According to DFT (r2SCAN), chalcopyrite BeSiN2 (I-42d) has an average self-force constant of Be of 218 N/m, an average self-force constant of Si of 595 N/m and an average self-force constant of N of 424 N/m. According to DFT (r2SCAN), monoclinic PbO2 (C2/m) has an average self-force constant of Pb of 296 N/m and an average self-force constant of O of 159 N/m. According to r²SCAN+U, monoclinic TiBaF5 (C2/c) has an average self-force constant of Ba of 117 N/m, an average self-force constant of Ti of 351 N/m and an average self-force constant of F of 97 N/m. At the r²SCAN+U level, triclinic SrV2P4O14 (P-1) shows an average self-force constant of Sr of 85 N/m, an average self-force constant of V of 347 N/m, an average self-force constant of P of 1010 N/m and an average self-force constant of O of 369 N/m. According to DFT (r2SCAN), hexagonal AgLaO2 (P6_3/mmc) has an average self-force constant of Ag of 140 N/m, an average self-force constant of La of 180 N/m and an average self-force constant of O of 144 N/m. According to DFT (r2SCAN), orthorhombic GaRhY (Pnma) has an average self-force constant of Y of 101 N/m, an average self-force constant of Rh of 94 N/m and an average self-force constant of Ga of 102 N/m. According to r²SCAN+U, triclinic Rb2Co(H2P2O7)2·2H2O (P-1) has an average self-force constant of Rb of 30 N/m, an average self-force constant of Co of 183 N/m, an average self-force constant of H of 219 N/m, an average self-force constant of P of 1043 N/m and an average self-force constant of O of 413 N/m. At the r²SCAN+U level, orthorhombic CoKCs2F6 (Immm) shows an average self-force constant of Cs of 35 N/m, an average self-force constant of K of 61 N/m, an average self-force constant of Co of 354 N/m and an average self-force constant of F of 83 N/m. According to DFT (r2SCAN), trigonal Ba3Ge6O9N4 (P3) has an average self-force constant of Ba of 78 N/m, an average self-force constant of Ge of 545 N/m, an average self-force constant of O of 232 N/m and an average self-force constant of N of 374 N/m. At the DFT (r2SCAN) level, cubic HfGe (Fm-3m) shows an average self-force constant of Hf of 164 N/m and an average self-force constant of Ge of 180 N/m. At the DFT (r2SCAN) level, MnCu3 (Pm-3m) shows an average self-force constant of Mn of 134 N/m and an average self-force constant of Cu of 98 N/m. At the r²SCAN+rVV10 level, triclinic CuAs2F12 (P-1) shows an average self-force constant of Cu of 207 N/m, an average self-force constant of As of 813 N/m and an average self-force constant of F of 195 N/m. At the DFT (r2SCAN) level, tetragonal MgSb2O4 (P4_2/mbc) shows an average self-force constant of Mg of 174 N/m, an average self-force constant of Sb of 341 N/m and an average self-force constant of O of 208 N/m.